Calculated properties

Ru_Co in CoIrLa₆ (R3̄, rhombohedral) (on 1 of 4 sublattice sites) was studied in SG4, where its electronic DOS in a window of about ±0.4 eV centered on the Fermi energy equals 1.132 states/eV per atom.